Simulation summary

compound; symmetry; functional; result
Pr6Fe13Zn; I4/mcm; DFT-r2SCAN; "average volume of praseodymium atoms by Bader partitioning 25.9 Å³; average volume of iron atoms by Bader partitioning 15.0 Å³; average volume of zinc atoms by Bader partitioning 32.3 Å³"
Nd2(SO4)3; C2/c; DFT-r2SCAN; "average volume of neodymium atoms by Bader partitioning 15.9 Å³; average volume of sulfur atoms by Bader partitioning 3.5 Å³; average volume of oxygen atoms by Bader partitioning 15.6 Å³"
Hf4VBi2; I4/mcm; DFT-r2SCAN; "average volume of hafnium atoms by Bader partitioning 18.3 Å³; average volume of vanadium atoms by Bader partitioning 18.0 Å³; average volume of bismuth atoms by Bader partitioning 37.7 Å³"
Ag5Au6Ga; Cmmm; DFT-r2SCAN; "average volume of silver atoms by Bader partitioning 15.8 Å³; average volume of gold atoms by Bader partitioning 19.1 Å³; average volume of gallium atoms by Bader partitioning 13.5 Å³"
Ba2OS; Pnma; r2SCAN+rVV10; "average volume of barium atoms by Bader partitioning 29.5 Å³; average volume of oxygen atoms by Bader partitioning 22.6 Å³; average volume of sulfur atoms by Bader partitioning 37.2 Å³"
Mg2Co5SnB2; P4/mbm; DFT-r2SCAN; "average volume of magnesium atoms by Bader partitioning 5.2 Å³; average volume of cobalt atoms by Bader partitioning 13.8 Å³; average volume of tin atoms by Bader partitioning 17.6 Å³; average volume of boron atoms by Bader partitioning 8.7 Å³"
YMg6Ni6; Immm; DFT-r2SCAN; "average volume of yttrium atoms by Bader partitioning 17.0 Å³; average volume of magnesium atoms by Bader partitioning 6.7 Å³; average volume of nickel atoms by Bader partitioning 23.5 Å³"
MgPd3Zn3; R-3m; DFT-r2SCAN; "average volume of magnesium atoms by Bader partitioning 5.9 Å³; average volume of palladium atoms by Bader partitioning 20.6 Å³; average volume of zinc atoms by Bader partitioning 14.3 Å³"